We ran r²SCANh on Bi<sub>15</sub>O<sub>21</sub>(BO<sub>3</sub>) in No. 1 and found that its magnetic moment per formula unit is 0.00 μB.
We ran r²SCAN+rVV10 on CuAlP<sub>2</sub>S<sub>6</sub> in No. 146 and found that its total magnetic moment per formula unit is 0.00 μB.
When MgPt4AlSi in P4/mmm is calculated with DFT-PBEsol, the net magnetic moment is 0.00 μB per formula unit.
When PtCoPd in No. 107 is calculated with DFT (LDA) (remark: another spin order may be lower), the magnetic moment is 2.65 μB per formula unit.
We ran DFT-PBEsol on Ta<sub>3</sub>V<sub>2</sub>SiC in No. 227 and found that its total magnetic moment per formula unit is 0.00 μB.
When CoNi7 in Fm-3m is calculated with MS0, the net magnetic moment is 6.93 μB per formula unit.
When NiFe4Ti3O12 in P1 is calculated with r²SCAN+U (remark: the magnetic order is undecided), the total magnetic moment is 0.00 μB/formula unit.
We ran HSEsol on Ni3In in Pm-3m and found that its magnetic moment is 1.43 μB/formula unit.
When Pt2Ge in Fm-3m is calculated with DFT-r2SCAN, the magnetic moment per formula unit is 0.00 μB.
When HfTiMnRu in No. 216 is calculated with DFT-r2SCAN, the net magnetic moment is 0.70 μB per formula unit.
When BaAu<sub>2</sub>O<sub>2</sub> in No. 141 is calculated with r²SCAN+rVV10, the net magnetic moment is 0.00 μB/formula unit.
We ran WC on NaMnO2 in P2/c and found that its magnetic moment is 0.00 μB per formula unit.
When VMo in No. 221 is calculated with DFT-PBEsol, the net magnetic moment is 0.00 μB per formula unit.
We ran DFT-HSE06 on Ru<sub>3</sub>Co<sub>2</sub>Cu in No. 156 (remark: another spin order may be lower) and found that its magnetic moment per formula unit is 4.26 μB.
When GaAl<sub>3</sub> in No. 221 is calculated with DFT-r2SCAN, the magnetic moment per formula unit is 0.00 μB.
We ran r²SCAN+rVV10 on La2Ti2Ge2H3 in I4/mmm and found that its total spin moment is 0.00 μB per formula unit.
We ran DFT-r2SCAN on Ti<sub>2</sub>V<sub>3</sub>C<sub>5</sub> in No. 12 and found that its magnetic moment per formula unit is 0.00 μB.
When HgTiSe<sub>2</sub> in No. 164 is calculated with r²SCAN+rVV10, the magnetic moment is 0.00 μB per formula unit.
When RbPbVCl<sub>6</sub> in No. 149 is calculated with r²SCAN+U+rVV10, the magnetic moment is 2.00 μB per formula unit.
We ran r²SCAN+rVV10 on SnNb<sub>2</sub>O<sub>5</sub> in No. 14 (remark: the magnetic order is undecided) and found that its net magnetic moment is 0.18 μB per formula unit.
When Mg<sub>5</sub>Ag in No. 140 is calculated with DFT-r2SCAN, the total magnetic moment per formula unit is 0.00 μB.
When GaZr4Se8 in F-43m is calculated with r²SCAN+rVV10, the net magnetic moment is 0.00 μB/formula unit.
We ran DFT-r2SCAN on Ta7Nb8PtC16 in P-1 and found that its total magnetic moment is 0.00 μB per formula unit.
When Li3Ge in Cmmm is calculated with DFT-PBE, the magnetic moment per formula unit is 0.00 μB.